Simulation summary

V2AuSn [#139]
functional: r²SCAN
remark: metallic, and in good metals electrons carry most of the heat
Pugh's ductility index (B/G): 2.20
longitudinal sound velocity vL: 4.44 km/s
shear wave velocity: 2.36 km/s
average sound velocity: 2.64 km/s
Debye temperature TD: 306 K
minimum lattice thermal conductivity: 0.78 W m⁻¹ K⁻¹

YMgInS4 [#74]
functional: r²SCAN
Pugh's ductility index (B/G): 2.60
longitudinal sound velocity vL: 5.44 km/s
shear wave velocity: 2.75 km/s
average sound velocity: 3.08 km/s
Debye temperature TD: 320 K
minimum lattice thermal conductivity: 0.74 W m⁻¹ K⁻¹

LaYNi2Al4 [#38]
functional: r²SCAN
remark: metallic, and in good metals electrons carry most of the heat
Pugh's ductility index (B/G): 1.68
longitudinal sound velocity vL: 5.60 km/s
shear wave velocity: 3.23 km/s
average sound velocity: 3.58 km/s
Debye temperature TD: 401 K
minimum lattice thermal conductivity: 0.95 W m⁻¹ K⁻¹

Fe2NiInN [#123]
functional: r²SCAN
remark: metallic, and in good metals electrons carry most of the heat
Pugh's ductility index (B/G): 1.96
longitudinal sound velocity vL: 5.76 km/s
shear wave velocity: 3.18 km/s
average sound velocity: 3.54 km/s
Debye temperature TD: 463 K
minimum lattice thermal conductivity: 1.3 W m⁻¹ K⁻¹

ScMgRhPd [#216]
functional: r²SCAN
remark: metallic, and in good metals electrons carry most of the heat
Pugh's ductility index (B/G): 4.62
longitudinal sound velocity vL: 4.77 km/s
shear wave velocity: 1.95 km/s
average sound velocity: 2.21 km/s
Debye temperature TD: 261 K
minimum lattice thermal conductivity: 0.76 W m⁻¹ K⁻¹

Ba2CoAuN [P4/mmm]
functional: r²SCAN
remark: metallic, and in good metals electrons carry most of the heat
Pugh's ductility index (B/G): 2.08
longitudinal sound velocity vL: 3.62 km/s
shear wave velocity: 1.96 km/s
average sound velocity: 2.19 km/s
Debye temperature TD: 226 K
minimum lattice thermal conductivity: 0.51 W m⁻¹ K⁻¹

Sr4RhGa3 [#25]
functional: r²SCAN
remark: metallic, and in good metals electrons carry most of the heat
Pugh's ductility index (B/G): 1.80
longitudinal sound velocity vL: 3.60 km/s
shear wave velocity: 2.04 km/s
average sound velocity: 2.26 km/s
Debye temperature TD: 217 K
minimum lattice thermal conductivity: 0.44 W m⁻¹ K⁻¹

La4Mg3Ir2 [#10]
functional: r²SCAN
remark: metallic, and in good metals electrons carry most of the heat
Pugh's ductility index (B/G): 2.04
longitudinal sound velocity vL: 3.24 km/s
shear wave velocity: 1.77 km/s
average sound velocity: 1.97 km/s
Debye temperature TD: 193 K
minimum lattice thermal conductivity: 0.41 W m⁻¹ K⁻¹